crystal, space group, method, remark, result
(013) La2Si3 surface, #44, r2SCAN, "on the LaSi side of (013), with the saddle 0.12 eV below the gas", dissociative adsorption barrier of gas-phase N2 (r2SCAN) 0.00 eV
(10-14) CePaC2 surface, #166, r2SCAN, on (10−14), dissociative adsorption barrier of gas-phase N2 (r2SCAN) 0.00 eV
(001) CeIr3B surface, #8, r2SCAN, "on the Ir side of (001), next to Ir", "dissociative adsorption barrier of gas-phase N2 (r2SCAN) 2.37 eV; Ea(N2* dissociation, r2SCAN) 3.12 eV; ETS(N2 dissociation, r²SCAN) 2.370 eV"